Calculated properties

r²SCAN + spin-orbit coupling predicts that NaPb2AcSe4 (space group I4/mmm) has a r2SCAN gap with SOC of 0.36 eV.

HSE06 hybrid DFT predicts that Sm2Rh6BC (space group Fm-3m) has a V/N of 14.6 Å3/atom.

r²SCAN+rVV10 gives tetragonal Cs2PoI4 (space group I4/mmm, no. 139) a m_h (∥ ab) of 4.4 m_0 and a c-axis hole effective mass of 30 m_0.

r²SCAN+rVV10 gives monoclinic C13H14BrNO4 (space group C2, no. 5) an average C Bader charge of 0.15 e, an average H Bader charge of 0.08 e, an average O Bader charge of -0.85 e, an average N Bader charge of 0.44 e and an average Br Bader charge of -0.09 e.

PBEsol + spin-orbit coupling predicts that tetragonal MgZrBi (space group P4/nmm, no. 129) has an electrical resistivity at 300 K of 15.0 uOhm cm.

r2SCAN meta-GGA gives monoclinic Sc2W4Ga3C3 (space group C2/c, no. 15) a Fermi-level DOS projected onto Sc 3d orbitals (per eV per Sc atom) of 0.42, a Fermi-level DOS projected onto W 5d orbitals (per eV per W atom) of 0.77, a Fermi-level DOS projected onto Ga 4s orbitals (per eV per Ga atom) of 0.028, a Fermi-level DOS projected onto Ga 4p orbitals (per eV per Ga atom) of 0.16 and a Fermi-level DOS projected onto C 2p orbitals (per eV per C atom) of 0.086.

r2SCAN meta-GGA predicts that the orthorhombic SrZnO2(102) surface (space group Pnma, no. 62) has a surface energy per unit area of 1.17 J/m2.

HSE06 + spin-orbit coupling predicts that electrons in trigonal InSiS3 (space group P-31m, no. 162) has a Seebeck coefficient at 600 K and a carrier concentration of 1e+18 cm⁻³ of -396 μV/K, a Seebeck coefficient at 600 K and a carrier concentration of 1e+19 cm⁻³ of -208 μV/K and a Seebeck coefficient at 600 K and a carrier concentration of 1e+20 cm⁻³ of -90 μV/K.